DFT results

Ba2O6SbZn (space group R-3m) | r²SCAN | conduction-band effective mass parallel to the ab plane 5.2 m_0 | electron effective mass me* along the c direction 24 m_0
F9Rb3SrZn2 (space group P-3m1) | r²SCAN | conduction-band effective mass parallel to the ab plane 0.49 m_0 | electron effective mass me* along the c direction 0.54 m_0
C6H13N3O2S (space group P-1) | r²SCAN+rVV10 | electron effective mass at 19° from [10−1] 16 m_0 | electron effective mass at 21° from [1−11] 27 m_0
FInO3Sr2 (space group P4/nmm) | r²SCAN | conduction-band effective mass parallel to the ab plane 0.33 m_0 | electron effective mass me* along the c direction 0.54 m_0
Bi3BrO4 (space group Pnna) | r²SCAN | a-axis electron effective mass 0.32 m_0 | electron effective mass me* along the c direction 0.35 m_0 | effective mass of electrons along the crystallographic b axis 0.51 m_0
AlCs2F4H (space group P4/mmm) | r²SCAN | conduction-band effective mass parallel to the ab plane 0.71 m_0 | electron effective mass me* along the c direction 1.6 m_0
Ca4Mn2Al2O11 (space group Fmmm) | r²SCAN+U | a-axis electron effective mass 0.33 m_0 | effective mass of electrons along the crystallographic b axis 0.49 m_0
Br4Cl2In2Zr (space group C2/m) | r²SCAN+rVV10 | effective mass of electrons along the crystallographic b axis 0.94 m_0 | electron effective mass at 8° from [10−1] 1.5 m_0 | electron effective mass at 24° from [101] 7.6 m_0
C13H11ClN2O2 (space group P-1) | r²SCAN+rVV10 | electron effective mass at 8° from [111] 15 m_0 | electron effective mass at 25° from [1−10] 28 m_0
C15H18NOP (space group P21) | r²SCAN+rVV10 | effective electron mass at 2° to the a direction 5.0 m_0 | effective mass of electrons along the crystallographic b axis 5.3 m_0 | me* at 2° from the ab-plane normal 45 m_0
F6MgTe (space group R-3) | r²SCAN | conduction-band effective mass parallel to the ab plane 1.5 m_0 | electron effective mass me* along the c direction 1.4 m_0
CuGeO3 (space group Pbam) | r²SCAN | electron effective mass me* along the c direction 7.2 m_0
Mg3FeO4 (space group P-1) | r²SCAN+U | a-axis electron effective mass 2.9 m_0 | electron effective mass at 12° from [01−1] 15 m_0 | electron effective mass at 23° from the normal to the ac plane 23 m_0
Br9CaCs3Mg2 (space group P-3m1) | r²SCAN+rVV10 | conduction-band effective mass parallel to the ab plane 0.33 m_0 | electron effective mass me* along the c direction 0.39 m_0
Cs2GeS4 (space group C2/m) | r²SCAN+rVV10 | effective mass of electrons along the crystallographic b axis 0.52 m_0 | me* at 14° from the ab-plane normal 1.7 m_0 | effective electron mass at 14° to the a direction 3.2 m_0
BiPaTe4 (space group P2/m) | r²SCAN+rVV10 | a-axis electron effective mass 2.4 m_0 | effective mass of electrons along the crystallographic b axis 3.9 m_0 | electron effective mass perpendicular to the ab plane 42 m_0
Cl4I2NpRb2 (space group C2/m) | r²SCAN+rVV10 | effective mass of electrons along the crystallographic b axis 45 m_0
As2Ca3O8 (space group R-3m) | r²SCAN | conduction-band effective mass parallel to the ab plane 0.44 m_0 | electron effective mass me* along the c direction 0.51 m_0
F6MnSr2 (space group P42/mnm) | r²SCAN+U | conduction-band effective mass parallel to the ab plane 0.56 m_0 | electron effective mass me* along the c direction 0.57 m_0
GaPSe3Te (space group P1) | r²SCAN+rVV10 | electron effective mass at 14° from [111] 0.48 m_0 | effective electron mass at 16° to the a direction 0.61 m_0 | electron effective mass at 10° from [01−1] 0.80 m_0
CrO6Pu (space group C2) | r²SCAN+rVV10 | a-axis electron effective mass 8.0 m_0 | effective mass of electrons along the crystallographic b axis 15 m_0
caoxite (CaC2O4·3H2O) | r²SCAN+rVV10 | electron effective mass at 26° from [1−1−1] 5.3 m_0 | electron effective mass at 21° from [01−1] 7.6 m_0 | effective electron mass at 16° to the a direction 17 m_0
Ca2Cl8Pd (space group C2/m) | r²SCAN+rVV10 | effective mass of electrons along the crystallographic b axis 0.84 m_0 | electron effective mass me* along the c direction 0.90 m_0
MnO7P2 (space group P-1) | r²SCAN+U | electron effective mass at 8° from [1−11] 0.71 m_0 | effective electron mass at 25° to the a direction 4.7 m_0 | electron effective mass at 15° from [111] 21 m_0